Simulation summary

orthorhombic BaCaSn (Pnma), at 600 K by r2SCAN => lattice thermal conductivity along the a axis within a single 100 nm grain 0.61 W/m-K, single-grain lattice thermal conductivity κl (b axis, 100 nm grain) 0.73 W/m-K, lattice thermal conductivity along the c axis within a single 100 nm grain 0.62 W/m-K
monoclinic LiPaBr6 (C2) by r²SCAN+rVV10 => hole eff. mass (b direction) 1.1 m_0, effective mass of holes at an angle of 10° to [101] 1.4 m_0, effective mass of holes at an angle of 10° to [10−1] 14 m_0